First-principles data

Formula; Space group; Functional; Electronic permittivity; Lowest optical vibration at Γ [cm⁻¹]; Highest vibration at Γ, with the longitudinal shift [cm⁻¹]
MgCdZn2S4; Pc; r²SCANh; 4.73; 55; 387